| Compound | Space group | System | Method | Result |
|---|---|---|---|---|
| Ba₈Pt₅ | Amm2 | - | r2SCAN+rVV10 | magnetic moment 0.00 μB per atom |
| Ca6N2Se3 | R-3c | at 300 K | r²SCAN | median free path (heat carriers) 24 nm; median speed (heat carriers) 3.0 km/s; median lifetime (heat carriers) 7.1 ps |
| Y₂OS₂ | C2/m | - | HSE06 | calculated least direct gap 3.39 eV |
| Zr₆VAs₂ | P6̄2m | - | r2SCAN + SOC | orbital moments (spins along b, V) -0.019 μB |
| LaAgSe2 | P21/c | - | r2SCAN+rVV10 | hole mass (along [101]) 0.20 m_e; hole mass (at 3° from [10−1]) 0.98 m_e; hole mass (along b) 1.5 m_e |
| Ca₃Ga₃Ge₂TaO₁₄ | P321 | - | HSE06 | calculated band gap 5.45 eV |
| YCuS₂ | P2₁2₁2₁ | - | r2SCAN shifted to the HSE06 gap | calculated onset above band gap 0.42 eV; onset of direct absorption at 10 per μm 2.88 eV; direct absorption at 589 nm 0.0054 per μm; efficiency of an ideal solar cell 0.5 μm thick by direct absorption 10.9 % |
| CaCu3V4O12 | R-3 | - | r2SCAN+U | bulk modulus 226 GPa |
| Na3BiSc2Se6 | C2/m | - | r2SCAN shifted to the HSE06 gap + SOC | refractive index at long wavelengths 2.67; electronic permittivity 7.11; refractive index at 589 nm 2.97; birefringence at long wavelengths 0.256; birefringence at 589 nm 0.396; Abbe number 5.2 |
| BaAgSb(0001) deposited on gallium antimonide (111)B, lattice match 3 | - | - | r2SCAN+rVV10 | work of separation 0.923 J/m²; shortest distance across 2.70 Å; interface dipole -2.93 eV |
| Ta₃RuAl₂C | Fd3̄m | - | r²SCAN | nearest neighbours (Ta–C) 2.20 Å; nearest neighbours (Ru–Al) 2.53 Å |
| Rb2Mg2Te3 | Pnma | - | r2SCAN+rVV10 | volume 36.5 Å³ per atom |